## zinc aluminate (001) (spinel type) with an iridium(001) overlayer
r²SCAN+rVV10 with HSE06 band edges results
electron barrier: 2.86 eV

## tungsten diselenide (0001) with a titanium disilicide (111) (Fddd) overlayer
r²SCAN+rVV10 with HSE06 band edges results
remark: this method failed a lab check: a barrier's change between two metals on one substrate
electron barrier: 0.73 eV
hole barrier: 0.69 eV

## zinc oxide (10-10)–vanadium diantimonide interface
r²SCAN with HSE06 band edges results
remark: this method failed its lab check
electron barrier: -0.04 eV
hole barrier: 2.54 eV

## zinc sulfide (110)–thulium interface
r²SCAN with HSE06 band edges results
remark: this method failed a lab check: a barrier's change between two contacts on one III–V crystal; this method failed a lab check: a barrier's change between two nitrides or other such compounds on Si or Ge; 4f levels left out
electron barrier: 0.58 eV
hole barrier: 2.78 eV

## HfRh on H-terminated diamond(111)
r²SCAN with HSE06 band edges results
remark: this method failed its lab check
electron barrier: 4.33 eV
hole barrier: 0.97 eV

## cadmium sulfide (10-10)–Ni<sub>3</sub>Sn<sub>4</sub> interface
r²SCAN with HSE06 band edges results
remark: this method failed its lab check
electron barrier: 0.45 eV
hole barrier: 1.72 eV

## silicon(100)–Pt<sub>7</sub>Cu interface
r²SCAN with HSE06 band edges results
remark: this method failed its lab check
electron barrier: 0.62 eV
hole barrier: 0.50 eV

## Pb(111) on La2SiO5(100) (X1 oxyorthosilicate structure)
r²SCAN+rVV10 with HSE06 band edges results
electron barrier: 2.83 eV

## mercuric iodide (001) with a platinum(100) overlayer
r²SCAN+rVV10 with HSE06 band edges results
remark: this method failed a lab check: a barrier's change between two metals on one substrate
electron barrier: 0.0232 eV
hole barrier: 1.75 eV

## single-layer platinum diselenide supported on Td-MoTe<sub>2</sub>
r²SCAN+rVV10 with HSE06 band edges results
remark: this method failed a lab check: a barrier's change between two contacts, against spectra
electron barrier: 0.809 eV
hole barrier: 0.932 eV

## Sr(111) on LaAlO3(11−20) (rhombohedral perovskite structure)
r²SCAN+rVV10 with HSE06 band edges results
electron barrier: 0.88 eV

## gallium nitride (0001)–Pt<sub>2</sub>Te<sub>3</sub> interface
r²SCAN with HSE06 band edges results
remark: this method failed its lab check
electron barrier: 0.54 eV
hole barrier: 2.61 eV